When orthorhombic InK2Cl3 (No. 71) is calculated with PBEsol, the unit cell volume is 367.4 Å³ and the number of formula units Z is 2.
When rhombohedral Cr2Bi4Ca3O19 (No. 148) is calculated with r2SCAN+rVV10, the unit cell volume (hexagonal axes, Z = 3) is 1358 Å³.
When η-uranium trioxide is calculated with r2SCAN+rVV10, the unit cell volume is 211.4 Å³ and the number of formula units Z is 4.
When monoclinic Pb7SnIr2 (No. 8) is calculated with PET-MAD-S 1.6 (machine-learned potential), the unit cell volume (Z = 2) is 531.7 Å³.
We ran revTPSS on tetragonal Al2PSb (No. 115) and found that its unit cell volume is 98.79 Å³, its number of atoms in the cell is 4 and its volume per atom is 24.70 Å³.
We ran PBE on rocksalt manganese(II) oxide (No. 225) and found that its unit cell volume (Z = 4) is 87.04 Å³ and its volume per atom is 10.88 Å³.
We ran r²SCAN on tetragonal AuMn (No. 123) and found that its unit cell volume (2 atoms) is 32.96 Å³ and its volume per atom is 16.48 Å³.
When LiCuGa2Te4 (I-42m) is calculated with PBEsol, the unit cell volume is 443.0 Å³ and the number of formula units Z is 2.
We ran r²SCAN on Mg6SnS8 (Fm-3m) and found that its unit cell volume is 1138 Å³ and its number of formula units Z is 4.
We ran PBEsol on tetragonal ZnCaSr2 (No. 99) and found that its unit cell volume (Z = 1) is 146.3 Å³ and its volume per atom is 36.57 Å³.
We ran r²SCAN on monoclinic sodium metaborate (NaBO2) (No. 14) and found that its unit cell volume is 204.6 Å³ and its number of atoms in the cell is 16.
When Au5Pd (R32) is calculated with PBE, the unit cell volume (hexagonal axes, Z = 3) is 315.9 Å³ and the volume per atom is 17.55 Å³.
When orthorhombic Ni4LaSi (No. 65) is calculated with PBEsol, the unit cell volume is 166.4 Å³, the number of atoms in the cell is 12 and the volume per atom is 13.86 Å³.
When orthorhombic Mg4CdSTe4 (No. 44) is calculated with MACE-MPA-0 (machine-learned potential), the unit cell volume is 650.3 Å³, the number of formula units Z is 2 and the volume per atom is 32.52 Å³.
We ran r²SCAN on monoclinic PdGeF8 (No. 5) and found that its unit cell volume (20 atoms) is 234.2 Å³.
When NaPd2In (I4/mmm) is calculated with PBEsol, the unit cell volume (8 atoms) is 133.8 Å³.
When LuZnSn (P63/mmc) is calculated with r²SCAN, the unit cell volume (12 atoms) is 263.6 Å³.
When cubic In2CaSe4 (No. 227) is calculated with HSE06, the unit cell volume is 1596 Å³ and the number of formula units Z is 8.
We ran PBEsol on orthorhombic niobium pentoxide (Nb2O5) (No. 59) and found that its unit cell volume (Z = 2) is 194.7 Å³.
We ran LDA on tetragonal B2NP (No. 115) and found that its unit cell volume (Z = 2) is 66.69 Å³.
We ran MACE-MPA-0 (machine-learned potential) on tetragonal CrMoW (No. 129) and found that its unit cell volume (Z = 2) is 87.49 Å³ and its volume per atom is 14.58 Å³.
We ran r²SCAN on tetragonal Ti3Zn2O8 (No. 81) and found that its unit cell volume (Z = 1) is 194.0 Å³ and its volume per atom is 14.92 Å³.
When hexagonal Dy2Eu3Si3 (No. 193) is calculated with r²SCAN, the unit cell volume (16 atoms) is 431.0 Å³.
We ran r2SCAN+rVV10 on Bi4Cu4Se9 (Pnma) and found that its unit cell volume is 1622 Å³, its number of formula units Z is 4 and its volume per atom is 23.86 Å³.
We ran PBE+D3(BJ)+SOC on Al6In2Te2Se3S3 (P3m1) and found that its unit cell volume (16 atoms) is 414.0 Å³ and its volume per atom is 25.88 Å³.
We ran rev-vdW-DF2 on t-hafnium oxide and found that its unit cell volume is 65.95 Å³ and its number of formula units Z is 2.
When monoclinic molybdenum tetraphosphide (MoP4) (No. 12) is calculated with r²SCAN, the unit cell volume (Z = 2) is 163.5 Å³ and the volume per atom is 16.35 Å³.
When Ga2O3 (Pbcn) is calculated with r²SCAN, the unit cell volume is 189.1 Å³ and the number of formula units Z is 4.
When tetragonal Cu2MnRb3F9 (No. 123) is calculated with PBE+U, the unit cell volume is 222.4 Å³ and the number of atoms in the cell is 15.
We ran HSE06 on orthorhombic CrV5 (No. 65) and found that its unit cell volume is 152.5 Å³ and its number of atoms in the cell is 12.
We ran r²SCAN on orthorhombic Pd5NiTi2 (No. 63) and found that its unit cell volume is 456.0 Å³ and its number of formula units Z is 4.
We ran r2SCAN+rVV10 on MgZn3Te4 (I-42m) and found that its unit cell volume (16 atoms) is 471.2 Å³ and its volume per atom is 29.45 Å³.